* monoclinic AuBi2O4Rb (space group No. 5): HSE06 unit-cell volume 405.1 Å³, number of atoms in the cell 16, volume per atom 25.32 Å³
* cubic MnRh2Se4 (space group No. 227): r2SCAN+rVV10 unit cell volume (Z = 8) 1147 Å³
* Co3RuAl2 (space group P4mm): r2SCAN unit cell volume (6 atoms) 72.48 Å³, volume per atom 12.08 Å³
* hexagonal CeInZn (space group No. 194): HSE06 (remark: doubtful: the run may have ended in a false, metastable or unconverged electronic or spin state) volume of the conventional unit cell (Z = 2) 144.6 Å³
* orthorhombic MoPt2W (space group No. 25): PBEsol conventional cell volume 59.86 Å³, number of atoms in the cell 4, volume per atom 14.97 Å³
* tetragonal Ga4Ir5Mo (space group No. 123): r2SCAN unit cell volume (10 atoms) 140.3 Å³, volume per atom 14.03 Å³
* monoclinic Be3Cd3SSe5 (space group No. 8): MACE-MPA-0 (machine-learned potential) unit-cell volume (24 atoms) 542.1 Å³, volume per atom 22.59 Å³
* orthorhombic B4Co2Mn (space group No. 71): r2SCAN cell volume V 107.2 Å³, number of atoms in the cell 14
* NaI (space group Fm-3m): PET-OMAD-S (machine-learned potential) unit cell volume 263.2 Å³, number of formula units Z 4
* 9R-barium ruthenate: r2SCAN volume of the unit cell (hexagonal axes, 45 atoms) 622.4 Å³
* rhombohedral I2SSr2 (space group No. 166): HSE06+D3 unit cell volume (hexagonal axes) 563.1 Å³, number of atoms in the cell 15
* orthorhombic In2O8SnTe (space group No. 65): PBEsol unit-cell volume (Z = 2) 299.1 Å³, volume per atom 12.46 Å³
* orthorhombic CdS3Zn2 (space group No. 36): HSE06 unit cell volume (Z = 4) 519.5 Å³
* orthorhombic AsMgMnO5 (space group No. 19): r2SCAN+U cell volume V (32 atoms) 408.6 Å³
* MgPuO4 (space group P21/c): r2SCAN unit cell volume (12 atoms) 153.6 Å³
* TlSe-type thallium indium disulfide (space group No. 140): r2SCAN cell volume V 418.2 Å³, number of atoms in the cell 16, volume per atom 26.14 Å³
* K2SnAs2S6 (space group P-3): PBE unit cell volume 295.0 Å³, number of atoms in the cell 11, volume per atom 26.82 Å³
* A15 vanadium-gallium: PBE unit cell volume 109.7 Å³, number of atoms in the cell 8, volume per atom 13.71 Å³
* orthorhombic AgGaSTe (space group No. 24): rev-vdW-DF2 cell volume (Z = 4) 420.5 Å³, volume per atom 26.28 Å³
* orthorhombic BO (boron monoxide) (space group No. 58): r2SCAN volume of the conventional unit cell 87.60 Å³, number of atoms in the cell 8, volume per atom 10.95 Å³
* Rb2AuH5 (space group I4mm): PBEsol+D3(BJ) cell volume V 285.9 Å³, number of atoms in the cell 16
* chalcopyrite cadmium silicon phosphide: PBEsol unit-cell volume 334.4 Å³, number of atoms in the cell 16
* tetragonal PdSe (palladium(II) selenide) (space group No. 84): r2SCAN+rVV10 unit cell volume 316.5 Å³, number of formula units Z 8
* monoclinic Ge4HfMo (space group No. 12): r2SCAN+SOC volume of the conventional unit cell (12 atoms) 196.7 Å³, volume per atom 16.39 Å³